* ScMo5 (Cmmm, orthorhombic): DFT-r2SCAN permittivity at 633 nm (ε1) -2.9, permittivity at 633 nm (ε2) 34
* Ca2PdAg (P4/mmm, tetragonal): DFT-r2SCAN permittivity at 633 nm (ε1) -12, permittivity at 633 nm (ε2) 7.3
* Ba2PdPtCu6 (R-3m, rhombohedral): DFT-r2SCAN permittivity at 633 nm (ε1) -8.2, permittivity at 633 nm (ε2) 20
* ordered ScGa2.5Al0.5 (Pbam, orthorhombic): DFT-r2SCAN permittivity at 633 nm (ε1) -1.3, permittivity at 633 nm (ε2) 42
* MgRu2Sn (Fm-3m, cubic): DFT-r2SCAN permittivity at 633 nm (ε1) 4.7, permittivity at 633 nm (ε2) 7.9
* NaTeI4 (I-4m2, tetragonal): r²SCAN+rVV10 permittivity at 633 nm (ε1) 0.10, permittivity at 633 nm (ε2) 2.8
* Ti2VZn (P4/mmm, tetragonal): DFT-r2SCAN permittivity at 633 nm (ε1) 3.7, permittivity at 633 nm (ε2) 19
* LuSc2Pd4Si4 (Immm): DFT-r2SCAN permittivity at 633 nm (ε1) 5.6, permittivity at 633 nm (ε2) 20
* Ca2Ir4CuGe3 (P-4m2, tetragonal): DFT-r2SCAN permittivity at 633 nm (ε1) -1.2, permittivity at 633 nm (ε2) 22
* Dy2Cu2In (P4/mbm, tetragonal): DFT-r2SCAN permittivity at 633 nm (ε1) -2.0, permittivity at 633 nm (ε2) 15
* Cu2AgAl (Pmmn): DFT-r2SCAN permittivity at 633 nm (ε1) -15, permittivity at 633 nm (ε2) 5.3
* Sr2Pt3InSi4 (P-4m2, tetragonal): DFT-r2SCAN permittivity at 633 nm (ε1) -4.9, permittivity at 633 nm (ε2) 11
* BaNiAs (Pnma, orthorhombic): r²SCAN+rVV10 permittivity at 633 nm (ε1) 3.0, permittivity at 633 nm (ε2) 11
* Mg5HfAu6 (Immm, orthorhombic): DFT-r2SCAN permittivity at 633 nm (ε1) -19, permittivity at 633 nm (ε2) 15
* La2AgSi2 (P4/mbm, tetragonal): DFT-r2SCAN permittivity at 633 nm (ε1) 7.6, permittivity at 633 nm (ε2) 17
* NbWSeS3 (Pm, monoclinic): r²SCAN+rVV10 permittivity at 633 nm (ε1) 12, permittivity at 633 nm (ε2) 0.89